{"compound": "AgAu3S2", "space_group": "R-3m", "method": "r²SCAN+rVV10", "bulk/shear modulus ratio": 6.67, "speed of longitudinal sound waves [km/s]": 2.46, "sound velocity vT (shear mode) [km/s]": 0.87, "average speed of sound [km/s]": 0.99, "T_Debye [K]": 104, "κph,min [W m⁻¹ K⁻¹]": 0.29}
{"compound": "CaFe5As3", "space_group": "P21/m", "method": "r²SCAN", "remark": "metallic, and in good metals electrons carry most of the heat", "bulk/shear modulus ratio": 1.86, "speed of longitudinal sound waves [km/s]": 5.19, "sound velocity vT (shear mode) [km/s]": 2.91, "average speed of sound [km/s]": 3.24, "T_Debye [K]": 389, "κph,min [W m⁻¹ K⁻¹]": 1.0}
{"compound": "Na3(HSO4)(SO4)", "space_group": "P21/c", "method": "r²SCAN", "bulk/shear modulus ratio": 1.98, "speed of longitudinal sound waves [km/s]": 5.21, "sound velocity vT (shear mode) [km/s]": 2.86, "average speed of sound [km/s]": 3.19, "T_Debye [K]": 406, "κph,min [W m⁻¹ K⁻¹]": 1.1}
{"compound": "Y3Fe2Sn4", "space_group": "P-1", "method": "r²SCAN", "remark": "metallic, and in good metals electrons carry most of the heat", "bulk/shear modulus ratio": 1.82, "speed of longitudinal sound waves [km/s]": 4.38, "sound velocity vT (shear mode) [km/s]": 2.46, "average speed of sound [km/s]": 2.74, "T_Debye [K]": 284, "κph,min [W m⁻¹ K⁻¹]": 0.63}
{"compound": "BiZrGe2O8", "space_group": "I-4m2", "method": "r²SCAN", "remark": "metallic, and in good metals electrons carry most of the heat", "bulk/shear modulus ratio": 2.46, "speed of longitudinal sound waves [km/s]": 6.54, "sound velocity vT (shear mode) [km/s]": 3.36, "average speed of sound [km/s]": 3.76, "T_Debye [K]": 483, "κph,min [W m⁻¹ K⁻¹]": 1.4}
{"compound": "Sc4Te3Se", "space_group": "Cmmm", "method": "r²SCAN", "remark": "metallic, and in good metals electrons carry most of the heat", "bulk/shear modulus ratio": 2.14, "speed of longitudinal sound waves [km/s]": 4.58, "sound velocity vT (shear mode) [km/s]": 2.45, "average speed of sound [km/s]": 2.74, "T_Debye [K]": 282, "κph,min [W m⁻¹ K⁻¹]": 0.63}
{"compound": "Ti3SbS8", "space_group": "R-3m", "method": "r²SCAN+rVV10", "remark": "metallic, and in good metals electrons carry most of the heat", "bulk/shear modulus ratio": 1.77, "speed of longitudinal sound waves [km/s]": 4.42, "sound velocity vT (shear mode) [km/s]": 2.51, "average speed of sound [km/s]": 2.79, "T_Debye [K]": 300, "κph,min [W m⁻¹ K⁻¹]": 0.69}
{"compound": "NaCdAs", "space_group": "Pnma", "method": "r²SCAN", "bulk/shear modulus ratio": 1.98, "speed of longitudinal sound waves [km/s]": 3.81, "sound velocity vT (shear mode) [km/s]": 2.10, "average speed of sound [km/s]": 2.34, "T_Debye [K]": 246, "κph,min [W m⁻¹ K⁻¹]": 0.56}
{"compound": "C10H12Cl2CuN4O2", "space_group": "P-1", "method": "r²SCAN+rVV10", "bulk/shear modulus ratio": 2.14, "speed of longitudinal sound waves [km/s]": 3.62, "sound velocity vT (shear mode) [km/s]": 1.94, "average speed of sound [km/s]": 2.17, "T_Debye [K]": 301, "κph,min [W m⁻¹ K⁻¹]": 0.91}
{"compound": "C24H28N2", "space_group": "P-1", "method": "r²SCAN+rVV10", "bulk/shear modulus ratio": 2.40, "speed of longitudinal sound waves [km/s]": 3.80, "sound velocity vT (shear mode) [km/s]": 1.97, "average speed of sound [km/s]": 2.20, "T_Debye [K]": 323, "κph,min [W m⁻¹ K⁻¹]": 1.0}
{"compound": "PdGaSn", "space_group": "F-43m", "method": "r²SCAN", "remark": "metallic, and in good metals electrons carry most of the heat", "bulk/shear modulus ratio": 3.96, "speed of longitudinal sound waves [km/s]": 3.96, "sound velocity vT (shear mode) [km/s]": 1.72, "average speed of sound [km/s]": 1.94, "T_Debye [K]": 214, "κph,min [W m⁻¹ K⁻¹]": 0.56}
{"compound": "SrCr3Ti4O12", "space_group": "Im-3", "method": "r²SCAN+U", "bulk/shear modulus ratio": 1.83, "speed of longitudinal sound waves [km/s]": 8.76, "sound velocity vT (shear mode) [km/s]": 4.93, "average speed of sound [km/s]": 5.48, "T_Debye [K]": 743, "κph,min [W m⁻¹ K⁻¹]": 2.1}
{"compound": "MnGe2", "space_group": "I4/mcm", "method": "r²SCAN", "remark": "metallic, and in good metals electrons carry most of the heat", "bulk/shear modulus ratio": 1.34, "speed of longitudinal sound waves [km/s]": 4.91, "sound velocity vT (shear mode) [km/s]": 3.00, "average speed of sound [km/s]": 3.31, "T_Debye [K]": 398, "κph,min [W m⁻¹ K⁻¹]": 0.99}
{"compound": "Rh5Pt7", "space_group": "C2/m", "method": "r²SCAN", "remark": "metallic, and in good metals electrons carry most of the heat", "bulk/shear modulus ratio": 2.42, "speed of longitudinal sound waves [km/s]": 4.61, "sound velocity vT (shear mode) [km/s]": 2.38, "average speed of sound [km/s]": 2.67, "T_Debye [K]": 324, "κph,min [W m⁻¹ K⁻¹]": 0.87}
{"compound": "SrCa2Cu2Si2", "space_group": "R-3m", "method": "r²SCAN", "remark": "metallic, and in good metals electrons carry most of the heat", "bulk/shear modulus ratio": 1.40, "speed of longitudinal sound waves [km/s]": 4.28, "sound velocity vT (shear mode) [km/s]": 2.59, "average speed of sound [km/s]": 2.86, "T_Debye [K]": 299, "κph,min [W m⁻¹ K⁻¹]": 0.65}
{"compound": "Ca2Si5N8", "space_group": "Cc", "method": "r²SCAN", "bulk/shear modulus ratio": 1.80, "speed of longitudinal sound waves [km/s]": 9.98, "sound velocity vT (shear mode) [km/s]": 5.63, "average speed of sound [km/s]": 6.27, "T_Debye [K]": 815, "κph,min [W m⁻¹ K⁻¹]": 2.3}